Within DFT (r2SCAN), rhombohedral Rh6 V7 in R3̄m is found to have a volume of 14 Å³/atom.
A F vacancy defect in trigonal Ag1 F6 Ga1 Mg1 in P3̄1c (under the most favorable growth conditions for the defect) was studied in r²SCAN with HSE06 band edges, where its formation energy with Fermi level at valence band top (charge +1) equals 0.11 eV, its formation energy with Fermi level at valence band top (charge 0) equals 3.09 eV and its formation energy with Fermi level at valence band top (charge -1) equals 5.79 eV.